## ErPt (Pnma, #62)
r²SCAN results
Fermi-level DOS including spin-orbit effects: 0.52 per eV per atom

## Tutton salt Tl$_{2}$Ni(SO$_{4}$)$_{2}$·6H$_{2}$O
r²SCAN+U results
heat of formation: -1.28 eV per atom

## L21 ZrPd$_{2}$Al
r²SCAN results
frequency of the lowest Γ-point optical mode (negative values denote imaginary frequencies): 67.64 cm^-1

## K$_{5}$NaF$_{6}$ (C2/m, #12)
r²SCAN shifted to the HSE06 gap results
static index of refraction (electronic only): 1.39
high-frequency relative permittivity: 1.93
589 nm refractive index: 1.39
optical anisotropy Δn in the long-wavelength limit: 0.000
birefringence at a wavelength of 589 nm: 0.000
Abbe number (ν$_{d}$): 100